When a sheet of Sb4Se3Te3 in Cm (2 layers) is calculated with r2SCAN+D3(BJ) (remark: doubtful), the surface ionization potential is 5.1 eV. We ran HISS on the titanium platinum selenide Ti2PtSe6 in C2/m (at 3 GPa) (remark: doubtful) and found that its calculated energy band gap is 0.2 eV. We ran r2SCAN+rVV10 on the potassium antimonide K3Sb2 in C2/c and found that its L* is 49, its a* value is 1, its colour coordinate b* is -12 and its C* is 12. When SiS2 (silicon disulfide) in P2_1/c is calculated with r2SCAN+rVV10, the exfoliation energy is 13.5 meV/Å², the exfoliation energy per atom is 51 meV atom⁻¹, the depth of the monolayer valence band maximum below the vacuum level is 6.81 eV and the E_vac − E_CBM (monolayer) is 3.08 eV.